| Compound | Symmetry | Theory | Remark | Result |
|---|---|---|---|---|
| La | I4/mmm | N12 | - | unit cell volume (2 atoms) 73.57 Å³ |
| β-NaFeO2-type lithium thiogallate | - | revPBE+D3 | - | volume of the unit cell (Z = 4) 307.2 Å³ |
| Mn4 Si4 Zr3 | Immm | DFT-r2SCAN | - | conventional cell volume 342.8 Å³; number of formula units Z 2 |
| As2 Ca2 Cd1 | Cmc21 | HSEsol | - | cell volume (Z = 4) 496.4 Å³; volume per atom 24.82 Å³ |
| arsenic triselenide | P-3m1 | r2SCAN+D3(BJ) | - | unit cell volume 116.1 Å³; number of formula units Z 1; volume per atom 23.22 Å³ |
| Cl1 Er1 O1 | P63mc | r2SCAN+rVV10 | - | unit cell volume (Z = 4) 221.9 Å³; volume per atom 18.49 Å³ |
| bismuth oxide | P-3m1 | r2SCAN+rVV10 | - | cell volume (Z = 1) 75.70 Å³; volume per atom 15.14 Å³ |
| ordered Si0.875Ge0.125 | P-43m | GFN1-xTB (tight binding) | - | volume of the conventional unit cell 178.3 Å³; number of atoms in the cell 8 |
| Cs2RbBiCl6 | R-3 | r2SCAN+rVV10 | - | conventional cell volume (hexagonal axes) 1088 Å³; number of formula units Z 3; volume per atom 36.28 Å³ |
| RuCo2Ni | P-6m2 | DFT-PBEsol | - | volume of the conventional unit cell 44.96 Å³; number of formula units Z 1 |
| Ge1 Se4 Ti1 | P2/m | rVV10 | - | unit cell volume 140.9 Å³; number of atoms in the cell 6 |
| Pd2 Ta1 | Immm | DFT-r2SCAN | - | conventional cell volume (Z = 2) 93.28 Å³; volume per atom 15.55 Å³ |
| wakefieldite-(Nd) (neodymium vanadate) | - | revPBE+D3 | - | unit cell volume (Z = 4) 350.9 Å³; volume per atom 14.62 Å³ |
| Al1 Ru2 Si1 | Fm-3m | DFT (LDA) | - | unit cell volume (16 atoms) 199.0 Å³ |
| H1 O2 Rh1 | Pmn21 | DFT (LDA) | - | volume of the unit cell 71.22 Å³; number of formula units Z 2 |
| SnSi4C5 | P3m1 | DFT-PBEsol | - | cell volume (10 atoms) 114.0 Å³ |
| Ag8 B7 Be1 Gd1 Hg15 Se32 | P2 | r2SCAN+rVV10 | - | unit cell volume (64 atoms) 1516 Å³ |
| Cd1 Mg4 Te8 Zn3 | C2 | PET-OMat-S+D3(BJ) (machine-learned potential) | - | unit cell volume 1004 Å³; number of formula units Z 2 |
| B2 cobalt monosilicide | - | SevenNet-l3i5 (machine-learned potential) | - | cell volume V (Z = 1) 21.56 Å³; volume per atom 10.78 Å³ |
| WO3 | P4/nmm | PET-OMat-S (machine-learned potential) | doubtful | conventional cell volume (8 atoms) 114.8 Å³ |
| Mg1 Pb1 S1 Se1 | P-6m2 | r2SCAN+rVV10 | - | conventional cell volume (8 atoms) 185.9 Å³ |
| As1 B2 In3 Sb4 | R3m | PET-MAD-S 1.6 (machine-learned potential) | - | cell volume V (hexagonal axes, Z = 3) 791.6 Å³ |
| K2Cd(SeO3)2 | R-3m | DFT-HSE06 | - | volume of the unit cell (hexagonal axes) 541.9 Å³; number of atoms in the cell 33 |
| Ag1 Cu1 Si1 Te4 Zn1 | I-4 | DFT-HSE06 | - | cell volume 455.5 Å³; number of atoms in the cell 16; volume per atom 28.47 Å³ |
| CuCrSe2 | R3m | DFT-PBEsol | - | conventional cell volume (hexagonal axes, Z = 3) 220.2 Å³; volume per atom 18.35 Å³ |
| CH2ON4 | P41212 | r2SCAN+rVV10 | - | unit cell volume (32 atoms) 316.2 Å³; volume per atom 9.880 Å³ |
| Hf1 O8 Ti2 V1 | P2/m | DFT-PBEsol | - | volume of the unit cell (12 atoms) 128.3 Å³ |
| silicon disulfide | Pnnm | DFT-r2SCAN | - | unit cell volume (6 atoms) 102.8 Å³ |
| B1 F1 Te1 | Amm2 | HSE06+D3 | - | unit cell volume (6 atoms) 154.3 Å³ |
| S1 Se1 Zr1 | P-3m1 | rev-vdW-DF2 | - | volume of the conventional unit cell 142.4 Å³; number of atoms in the cell 6 |
| germanium diselenide | Fdd2 | DFT (LDA) | - | unit cell volume 1958 Å³; number of atoms in the cell 72; volume per atom 27.19 Å³ |
| As4 Cu1 Ti2 | P-4m2 | DFT (LDA) | - | cell volume (7 atoms) 114.1 Å³ |